Computed values

When a (100)-oriented surface of beta-SeO₂ (terminated by a half-occupied layer of SeO, with O beneath) is calculated with r2SCAN+rVV10, the average surface stress (f_xx + f_yy)/2 (positive in tension) is -0.4 N/m.
When a (010)-oriented surface of RbAgUS₃ (Cmcm, orthorhombic) (Rb-terminated, with 2 S beneath) is calculated with r2SCAN+rVV10, the average surface stress (f_xx + f_yy)/2 (positive in tension) is 0.2 N/m.
When a (101̄)-oriented surface of MnNb₃O₆ (C2/m, monoclinic) (terminated by 4 O, with a half-occupied layer of Mn and Nb beneath) is calculated with DFT-r2SCAN, the average surface stress (f_xx + f_yy)/2 (positive in tension) is 0.6 N/m.
We ran DFT-r2SCAN on a (101)-oriented surface of Ba₄SrCa₄ (I4/mmm, tetragonal) (terminated by 2 Ca, with Ba beneath) and found that its average surface stress (f_xx + f_yy)/2 (positive in tension) is 0.1 N/m.